CaF$_2$ in No. 12; r²SCAN; volume of the conventional unit cell (Z = 8) 399.1 Å³
AuMn in No. 221; MS2 (remark: not the ground state); unit cell volume 32.38 Å³; number of atoms in the cell 2
CoNi3Si8 in Cmmm; GGA-PBE; conventional cell volume 316.2 Å³; number of atoms in the cell 24
6R-CaGe2 in R-3m; DFT-LDA; cell volume V (hexagonal axes, 18 atoms) 400.4 Å³
CaAlSi in No. 63; optB86b-vdW; conventional cell volume 247.8 Å³; number of atoms in the cell 12
Ba$_3$Ca in No. 123; WC; unit-cell volume 197.9 Å³; number of formula units Z 1
KPbBr3 in Cmcm; r²SCAN+rVV10; unit cell volume (Z = 4) 677.8 Å³
MgIr$_2$Zn$_6$ in No. 166; PET-OMat-S (machine-learned potential); unit cell volume (hexagonal axes, Z = 3) 390.7 Å³
MoMnGe in No. 189; GGA-PBEsol; unit-cell volume 121.4 Å³; number of atoms in the cell 9
Sc$_4$PbTe$_3$ in No. 221; DFT-LDA; volume of the conventional unit cell 190.9 Å³; number of atoms in the cell 8
Ga$_3$Al$_2$P$_4$Bi in No. 160; MACE-MPA-0 (machine-learned potential); unit cell volume (hexagonal axes, 30 atoms) 680.6 Å³; volume per atom 22.69 Å³
CsRb$_2$TaS$_2$Se$_2$ in No. 42; MS0; cell volume (32 atoms) 1182 Å³
Fe$_5$Zn$_3$ in No. 65; r²SCAN; volume of the unit cell (16 atoms) 200.8 Å³; volume per atom 12.55 Å³
Sc$_3$Nb$_3$C$_5$ in No. 8; r²SCAN; cell volume V (Z = 2) 285.3 Å³
ZrGe in No. 63; RPBE; volume of the unit cell (Z = 4) 176.6 Å³
TiHfIn in No. 129; GGA-PBEsol; volume of the conventional unit cell 124.3 Å³; number of formula units Z 2
Rh; GGA-PBEsol; unit cell volume (4 atoms) 54.14 Å³
Cu2SSe in P-6m2; MACE-MPA-0 (machine-learned potential); unit cell volume (12 atoms) 227.4 Å³
rock-salt TaC in No. 225; GGA-PBE; unit cell volume 89.68 Å³; number of formula units Z 4
Au$_2$Ni$_2$TeO$_6$ in No. 12; GGA-PBEsol (remark: not the ground state); cell volume 293.0 Å³; number of formula units Z 2
TiGeN$_2$O in No. 9; r²SCAN; unit cell volume (20 atoms) 308.4 Å³; volume per atom 15.42 Å³
Ca$_2$Zn$_3$Al$_5$ in No. 72; r²SCAN; volume of the conventional unit cell (40 atoms) 778.0 Å³
Zn$_4$ZrSb$_2$As$_2$ in No. 123; r²SCAN; volume of the unit cell (Z = 1) 202.7 Å³
cubic BaTiO$_3$; PBE+U; unit cell volume 66.47 Å³; number of atoms in the cell 5; volume per atom 13.29 Å³